SevenNet-0 (machine-learned potential) gives CaZn$_2$O$_3$ (Immm) a VRH shear modulus G of 47.36 GPa, a polycrystalline Young's modulus (Hill) of 125.9 GPa, a Poisson's ratio (Voigt–Reuss–Hill average) of 0.329, a polycrystalline P-wave velocity of 6.041 km/s, a transverse elastic wave velocity in the polycrystal of 3.047 km/s and an elastic Debye temperature θ$_D$ of 445.8 K.
r²SCAN gives TiNiRhGe (I$\bar{4}$m2) a Ti 3d projected DOS at the Fermi level (states/eV per Ti atom) of 0.24, a Ni 3d projected DOS at the Fermi level (states/eV per Ni atom) of 0.15, a Rh 4d projected DOS at the Fermi level (states/eV per Rh atom) of 0.084, a Ge 4s projected DOS at the Fermi level (states/eV per Ge atom) of 0.002 and a Ge 4p projected DOS at the Fermi level (states/eV per Ge atom) of 0.070.
r²SCAN+U predicts that BaMn(AsO$_4$)$_2$ (C2/m) has a d$_{NN}$(As–O) of 1.66 angstrom, a d$_{NN}$(Mn–O) of 1.86 angstrom and a d$_{NN}$(Ba–O) of 2.75 angstrom.
r²SCAN+DMFT at 600 K with a fixed double counting gives Li$_2$Ti$_2$Te$_3$ (P6$_3$/mmc) (double counting: fixed, bands: r2scan, kelvin: 600) a magnetic-ion character at the poorer band edge in DMFT, set to 0 if gapless or if a wide band determines the gap of 0.00 %.